Calculated properties

compound  symmetry  functional  result  experiment
Cs2K3NaBr6  C2/m  r2SCAN+rVV10  electron density of states mass 0.38 m_e; effective density of conduction states at 300 K 5.9e+18 per cm³; distance to the next conduction band 1.63 eV; hole mass 8.6 m_e; hole density of states mass 8.2 m_e; effective density of valence states at 300 K 5.9e+20 per cm³  -
C7H10Cl3NO4  P31  r2SCAN+rVV10  electron density of states mass 12 m_e; effective density of conduction states at 300 K 1e+21 per cm³; distance to the next conduction band 0.00 eV; hole mass 42 m_e; hole density of states mass 17 m_e; effective density of valence states at 300 K 1.7e+21 per cm³  -
K3DyHo2O6  C2/m  DFT (r2SCAN)  electron density of states mass 1.5 m_e; effective density of conduction states at 300 K 4.5e+19 per cm³; distance to the next conduction band 0.76 eV  -
NiSO4  Pmn21  r2SCAN+U  electron density of states mass 22 m_e; effective density of conduction states at 300 K 2.6e+21 per cm³; distance to the next conduction band of its spin 0.00 eV; hole mass 11 m_e; hole density of states mass 11 m_e; effective density of valence states at 300 K 9.4e+20 per cm³  -
KScTeSe  R3m  r2SCAN+rVV10  electron density of states mass 2.0 m_e; effective density of conduction states at 300 K 7.3e+19 per cm³; distance to the next conduction band 1.18 eV; hole mass 0.50 m_e; hole density of states mass 1.1 m_e; effective density of valence states at 300 K 2.9e+19 per cm³  -
beta-As2Te3  R-3m  r2SCAN+rVV10  electron density of states mass 0.26 m_e; effective density of conduction states at 300 K 3.4e+18 per cm³; distance to the next conduction band 0.29 eV; hole mass 0.25 m_e; hole density of states mass 1.0 m_e; effective density of valence states at 300 K 2.5e+19 per cm³  As2Te3 (monoclinic, P21/c): hole mass = 0.5 m_e (density-of-states)
NiMn2SnO6  P1  r2SCAN+U  electron density of states mass 1.2 m_e; effective density of conduction states at 300 K 3.4e+19 per cm³; distance to the next conduction band of its spin 1.13 eV; distance to the conduction bottom of the other spin 1.84 eV; hole mass 2.0 m_e; hole density of states mass 2.8 m_e  -
KAuI3  P21/c  r2SCAN+rVV10  electron density of states mass 1.1 m_e; effective density of conduction states at 300 K 3e+19 per cm³; distance to the next conduction band 0.00 eV; hole mass 0.51 m_e; hole density of states mass 4.1 m_e; effective density of valence states at 300 K 2.1e+20 per cm³  -
CaRhRuO6  P-31c  DFT (r2SCAN)  electron density of states mass 3.9 m_e; effective density of conduction states at 300 K 2e+20 per cm³; distance to the next conduction band of its spin 0.00 eV; hole mass 8.3 m_e; hole density of states mass 16 m_e; effective density of valence states at 300 K 1.6e+21 per cm³  -
LiCaMgSiN3  C2/m  DFT (r2SCAN)  electron density of states mass 2.1 m_e; effective density of conduction states at 300 K 7.7e+19 per cm³; distance to the next conduction band 0.64 eV; hole mass 1.1 m_e; hole density of states mass 1.6 m_e; effective density of valence states at 300 K 5.2e+19 per cm³  -
KLi2LaSb2  P-3m1  r2SCAN+rVV10  electron density of states mass 2.3 m_e; effective density of conduction states at 300 K 9e+19 per cm³; distance to the next conduction band 1.06 eV; hole mass 0.56 m_e; hole density of states mass 1.9 m_e; effective density of valence states at 300 K 6.7e+19 per cm³  -
Rb3Pa2UN6  C2/m  DFT (r2SCAN)  electron density of states mass 1.0 m_e; effective density of conduction states at 300 K 2.5e+19 per cm³; distance to the next conduction band of its spin 0.25 eV; distance to the conduction bottom of the other spin 0.16 eV; hole mass 35 m_e; hole density of states mass 16 m_e  -
Rb2B10O14(OH)4·H2O  P-1  DFT (r2SCAN)  electron density of states mass 0.57 m_e; effective density of conduction states at 300 K 1.1e+19 per cm³; distance to the next conduction band 0.75 eV; hole mass 14 m_e; hole density of states mass 9.6 m_e; effective density of valence states at 300 K 7.5e+20 per cm³  -
RbAgNpSe3  Cmcm  r2SCAN+rVV10  electron density of states mass 8.4 m_e; effective density of conduction states at 300 K 6.1e+20 per cm³; distance to the next conduction band of its spin 0.00 eV; hole mass 1.6 m_e; hole density of states mass 2.6 m_e; effective density of valence states at 300 K 1.1e+20 per cm³  -
KNaMnH9  Pnma  DFT (r2SCAN)  electron density of states mass 5.9 m_e; effective density of conduction states at 300 K 3.6e+20 per cm³; distance to the next conduction band 0.00 eV; hole mass 6.5 m_e; hole density of states mass 11 m_e; effective density of valence states at 300 K 9.5e+20 per cm³  -
Rb2LiAlCl6  Fm-3m  r2SCAN+rVV10  electron density of states mass 0.56 m_e; effective density of conduction states at 300 K 1.1e+19 per cm³; distance to the next conduction band 1.77 eV; hole mass 1.8 m_e; hole density of states mass 6.9 m_e; effective density of valence states at 300 K 4.5e+20 per cm³  -
Na4P2Se6  Cmce  r2SCAN+rVV10  electron density of states mass 0.67 m_e; effective density of conduction states at 300 K 1.4e+19 per cm³; distance to the next conduction band 0.04 eV; hole mass 2.2 m_e; hole density of states mass 3.1 m_e; effective density of valence states at 300 K 1.4e+20 per cm³  -
GdY2SbO7  Cmcm  DFT (r2SCAN)  electron density of states mass 0.60 m_e; effective density of conduction states at 300 K 1.2e+19 per cm³; distance to the next conduction band of its spin 0.61 eV; hole mass 1.7 m_e; hole density of states mass 2.0 m_e; effective density of valence states at 300 K 6.9e+19 per cm³  -
KTlIn2I4  P2/m  r2SCAN+rVV10  electron density of states mass 0.48 m_e; effective density of conduction states at 300 K 8.3e+18 per cm³; distance to the next conduction band 0.17 eV; hole mass 0.34 m_e; hole density of states mass 0.50 m_e; effective density of valence states at 300 K 8.8e+18 per cm³  -
HgScF5  Immm  r2SCAN+rVV10  electron density of states mass 0.72 m_e; effective density of conduction states at 300 K 1.5e+19 per cm³; distance to the next conduction band 2.66 eV; hole mass 1.8 m_e; hole density of states mass 5.7 m_e; effective density of valence states at 300 K 3.4e+20 per cm³  -
C13H14O4  P-1  r2SCAN+rVV10  electron density of states mass 15 m_e; effective density of conduction states at 300 K 1.5e+21 per cm³; distance to the next conduction band 0.16 eV; hole mass 6.9 m_e; hole density of states mass 8.1 m_e; effective density of valence states at 300 K 5.8e+20 per cm³  -
CsRe3Se4Br2  P21/c  r2SCAN+rVV10  electron density of states mass 2.4 m_e; effective density of conduction states at 300 K 9.3e+19 per cm³; distance to the next conduction band 0.00 eV; hole mass 3.3 m_e; hole density of states mass 7.8 m_e; effective density of valence states at 300 K 5.5e+20 per cm³  -
PbIn2O5  Cmcm  DFT (r2SCAN)  electron density of states mass 0.19 m_e; effective density of conduction states at 300 K 2.1e+18 per cm³; distance to the next conduction band 1.92 eV; hole mass 1.1 m_e; hole density of states mass 4.9 m_e; effective density of valence states at 300 K 2.7e+20 per cm³  -
Fr2AgPuBr6  Fm-3m  r2SCAN+rVV10  electron density of states mass 8.1 m_e; effective density of conduction states at 300 K 5.8e+20 per cm³; distance to the next conduction band of its spin 0.00 eV; distance to the conduction bottom of the other spin 1.64 eV; hole density of states mass 22 m_e; effective density of valence states at 300 K 2.6e+21 per cm³  -
C21H14F2O2  P-1  r2SCAN+rVV10  electron density of states mass 6.1 m_e; effective density of conduction states at 300 K 3.7e+20 per cm³; distance to the next conduction band 0.01 eV; hole mass 4.0 m_e; hole density of states mass 6.3 m_e; effective density of valence states at 300 K 3.9e+20 per cm³  -
CsPrGeI6  P312  r2SCAN+rVV10  electron density of states mass 3.0 m_e; effective density of conduction states at 300 K 1.3e+20 per cm³; distance to the next conduction band 0.21 eV; hole mass 3.9 m_e; hole density of states mass 4.5 m_e; effective density of valence states at 300 K 2.4e+20 per cm³  -
Ca6Te5Se  C2/m  r2SCAN+rVV10  electron density of states mass 0.96 m_e; effective density of conduction states at 300 K 2.4e+19 per cm³; distance to the next conduction band 0.55 eV; hole mass 0.62 m_e; hole density of states mass 0.95 m_e; effective density of valence states at 300 K 2.3e+19 per cm³  -
CaZnOSe  Cmc21  DFT (r2SCAN)  electron density of states mass 0.26 m_e; effective density of conduction states at 300 K 3.3e+18 per cm³; distance to the next conduction band 1.34 eV; hole mass 0.51 m_e; hole density of states mass 0.87 m_e; effective density of valence states at 300 K 2e+19 per cm³  -
Li3NpV2Se6  P-1  DFT (r2SCAN)  electron density of states mass 11 m_e; effective density of conduction states at 300 K 9.5e+20 per cm³; distance to the next conduction band of its spin 0.41 eV; distance to the conduction bottom of the other spin 0.99 eV; hole mass 2.8 m_e; hole density of states mass 1.9 m_e  -
C10H13BiI2O2  C2/c  r2SCAN+rVV10  electron density of states mass 9.7 m_e; effective density of conduction states at 300 K 7.6e+20 per cm³; distance to the next conduction band 0.00 eV; hole mass 2.6 m_e; hole density of states mass 4.8 m_e; effective density of valence states at 300 K 2.6e+20 per cm³  -
CmSeBr  P21/c  r2SCAN+rVV10  electron density of states mass 9.4 m_e; effective density of conduction states at 300 K 7.2e+20 per cm³; distance to the next conduction band of its spin 0.00 eV; hole mass 0.85 m_e; hole density of states mass 3.3 m_e; effective density of valence states at 300 K 1.5e+20 per cm³  -
thallium dihydrogen phosphate (TlH2PO4)  P21/c  DFT (r2SCAN)  electron density of states mass 2.4 m_e; effective density of conduction states at 300 K 9.3e+19 per cm³; distance to the next conduction band 0.00 eV; hole mass 2.5 m_e; hole density of states mass 3.3 m_e; effective density of valence states at 300 K 1.5e+20 per cm³  -